Compound  Space group  Functional  R(450 nm) [%]  R(550 nm) [%]  R(633 nm) [%]  R(650 nm) [%]
AgAuIn2Se4  I-42m  r2SCAN+rVV10  25  25  27  27